Calculated properties

LDA predicts that tetragonal Ba6SiGeO2 (space group I-42m) (remark: doubtful: it includes the strain energy of another functional's geometry) has an E_form of -1.39 eV atom⁻¹.
r²SCAN gives hexagonal Mo15Sn2S19 (space group P63/m) an E_form of -0.73 eV atom⁻¹.
r²SCAN predicts that Y6MgAl3 (space group P21/m) has an E_form of -0.27 eV atom⁻¹.
r²SCAN predicts that orthorhombic Zn4PtNiLa2 (space group Amm2) has an E_form of -0.58 eV atom⁻¹.
TPSS predicts that rhombohedral In3Mg2 (space group R-3m) (remark: doubtful: it includes the strain energy of another functional's geometry) has an E_form of -0.06 eV atom⁻¹.
r²SCAN gives tetragonal Fe3ZrHf2 (space group P4/mmm) an E_form of -0.09 eV atom⁻¹.
r²SCAN predicts that tetragonal YGeSe (space group I4/mmm) has an E_form of -1.35 eV atom⁻¹.
PET-MAD-S 1.6 (machine-learned potential) gives Cs2Al2BiAsH2 (space group P3m1) (2 + 2 superlattice) an E_form of -0.44 eV atom⁻¹.
r2SCAN+U predicts that rhombohedral Ni2CaTeO6 (space group R3) has an E_form of -1.74 eV atom⁻¹.
RPA@r2SCAN predicts that trigonal AlSc2AgO5 (space group P3m1) has an E_form of -2.78 eV atom⁻¹.
r2SCAN+rVV10 gives triclinic RbSb2Po4 (space group P-1) an E_form of -0.28 eV atom⁻¹.
optB86b-vdW gives LuCo3 (space group R-3m) an E_form of -0.23 eV atom⁻¹.